{"compound": "LiAlSi", "space_group": "F4̄3m", "method": "MACE-MPA-0 (machine-learned potential)", "unit-cell volume (Z = 4) [Å³]": 206.7}
{"compound": "Cr₂Si", "space_group": "I4/mcm", "method": "r2SCAN", "cell volume [Å³]": 160.1, "number of formula units Z": 4, "volume per atom [Å³]": 13.34}
{"compound": "Li₂FeF₄", "space_group": "I4/mmm", "method": "r2SCAN+U", "conventional cell volume [Å³]": 144.8, "number of formula units Z": 2, "volume per atom [Å³]": 10.34}
{"compound": "MgAlSbTe", "space_group": "R3m", "method": "r2SCAN+rVV10", "conventional cell volume (hexagonal axes, Z = 3) [Å³]": 374.2, "volume per atom [Å³]": 31.18}
{"compound": "NbRh₂Al", "space_group": "Fm3̄m", "method": "PET-OMAD-S (machine-learned potential)", "volume of the conventional unit cell [Å³]": 234.6, "number of formula units Z": 4}
{"compound": "α-quartz SiO₂", "method": "r2SCAN+U", "unit cell volume [Å³]": 113.7, "number of formula units Z": 3, "volume per atom [Å³]": 12.63}
{"compound": "AgPdSe₂", "space_group": "R3m", "method": "r2SCAN", "volume of the conventional unit cell (hexagonal axes, 12 atoms) [Å³]": 239.0, "volume per atom [Å³]": 19.92}
{"compound": "Mg2PtCu", "space_group": "Pmmm", "method": "r2SCAN", "conventional cell volume [Å³]": 61.52, "number of atoms in the cell": 4}
{"compound": "InNHF", "space_group": "P21", "method": "HSE06+D3", "volume of the unit cell (Z = 10) [Å³]": 438.8, "volume per atom [Å³]": 10.97}
{"compound": "ThTe2Br2", "space_group": "P-1", "method": "rev-vdW-DF2", "unit cell volume [Å³]": 361.3, "number of formula units Z": 2}
{"compound": "Zr₈Pt₂AgAu", "space_group": "I4/mmm", "method": "HSE06", "cell volume [Å³]": 493.6, "number of formula units Z": 2, "volume per atom [Å³]": 20.57}
{"compound": "K2NiF4", "space_group": "I4/mmm", "method": "r2SCAN", "conventional cell volume [Å³]": 208.9, "number of atoms in the cell": 14}
{"compound": "MgIn₆Sn₂", "space_group": "P3̄m1", "method": "MACE-MPA-0 (machine-learned potential)", "volume of the conventional unit cell [Å³]": 242.1, "number of atoms in the cell": 9}
{"compound": "AgSbAs₂", "space_group": "I4̄2d", "method": "r2SCAN", "cell volume V (Z = 4) [Å³]": 437.7}
{"compound": "Sr₂Ti₆O₁₃", "space_group": "C2/m", "method": "r2SCAN", "unit cell volume (42 atoms) [Å³]": 514.1}
{"compound": "PtRu₃", "space_group": "P6̄m2", "method": "LDA", "volume of the unit cell [Å³]": 54.09, "number of formula units Z": 1}
{"compound": "MnCr2O4", "space_group": "Fd-3m", "method": "rigid-ion Morse (force field)", "unit cell volume (Z = 8) [Å³]": 616.0}
{"compound": "Sr2CoZnO2Se2", "space_group": "P3m1", "method": "HSE06", "volume of the unit cell (Z = 1) [Å³]": 166.0, "volume per atom [Å³]": 20.75}
{"compound": "TaAg", "space_group": "P4/nmm", "method": "PBEsol", "volume of the conventional unit cell (4 atoms) [Å³]": 69.04}
{"compound": "Tm6Cu16Al7", "space_group": "Fm-3m", "method": "r2SCAN", "conventional cell volume [Å³]": 1788, "number of formula units Z": 4}
{"compound": "LiCo2Ge", "space_group": "I4/mmm", "method": "HSE06", "unit-cell volume (8 atoms) [Å³]": 83.83, "volume per atom [Å³]": 10.48}
{"compound": "Ag₂Mo₃O₉(SeO₃)", "space_group": "P2₁/c", "method": "r2SCAN", "volume of the unit cell [Å³]": 1007, "number of formula units Z": 4}
{"compound": "Ta₂TiN₃", "space_group": "P6̄", "method": "PET-OMat-S (machine-learned potential)", "cell volume V [Å³]": 67.25, "number of atoms in the cell": 6}
{"compound": "PtSTe", "space_group": "F4̄3m", "method": "r2SCAN", "unit cell volume (48 atoms) [Å³]": 1209}